Computed values

[B3LYP] orthorhombic lead hafnate (space group Pbam): unit cell volume = 582.8 Å³, number of formula units Z = 8
[PBE+U] V2MnCoP2 (space group R3m): unit-cell volume (hexagonal axes, 18 atoms) = 232.6 Å³
[HSE06] Ba2Bi3 (space group Immm): cell volume V = 389.5 Å³, number of atoms in the cell = 10
[PW91] HfMo2WN2 (space group P4mm): unit-cell volume (Z = 1) = 76.33 Å³
[rev-vdW-DF2] GeSi2C2Sn (space group P3m1): unit cell volume = 92.09 Å³, number of formula units Z = 1
[r2SCAN] TaNi3 (space group Pmmn): unit-cell volume (Z = 2) = 95.92 Å³, volume per atom = 11.99 Å³
[r2SCAN] K2LiInAs2 (space group Cmce): unit-cell volume (48 atoms) = 1286 Å³, volume per atom = 26.80 Å³
[r²SCAN+rVV10] Hf3TiO8 (space group I-42m): unit cell volume = 259.2 Å³, number of formula units Z = 2